Simulation summary

- Ca2Cu intermetallic (C2/m, monoclinic): DFT (r2SCAN) elastic constant (C44) 17.5 GPa, elastic constant (C55) 15.5 GPa, elastic constant (C66) 8.0 GPa, elastic constant (C15) 1.4 GPa, elastic constant (C25) -0.6 GPa, elastic constant (C35) -2.0 GPa
- 2H-MoS2, Mo-site vacancy: DFT (r2SCAN) (remark: v_Mo(-3) may not be converged) transition level above valence band (-2/-3) 1.02 eV
- InGaN2 (I-42d), N vacancy: r2SCAN with HSE06 band edges (remark: further charges may be stable) unpaired electrons (charge +3) 0.00, unpaired electrons (charge +2) 1, unpaired electrons (charge +1) 0.00
- a-ZrO2 with a crystalline Nb3ZrN4 overlayer: r2SCAN with HSE06 band edges (remark: a learned potential made the glass; doubtful) hole barrier 4.191 eV
- KMnICl2 (P21/m): r2SCAN+U+rVV10 energy above hull 62 meV/atom, density 3.05 g/cm³, formation energy with spin-orbit coupling -1.607 eV/atom
- HfZrS2Te2 (C2/m, monoclinic), free-standing 2D crystal, 2 layers: r2SCAN+D3(BJ) cleavage energy 0.33 J/m2
- Ca8Bi4H2O (I4/mmm): r2SCAN+rVV10 nearest neighbours (Ca–H) 2.28 Å, nearest neighbours (Ca–O) 2.34 Å, nearest neighbours (Bi–H) 3.18 Å, nearest neighbours (Ca–Bi) 3.18 Å
- CdSnTeO6 (P312, trigonal): DFT-PBEsol lowest optical phonon at the zone centre (negative if imaginary) 104.1 cm⁻¹, mean electronic relative permittivity 4.350, long-wavelength refractive index (mean over directions) 2.086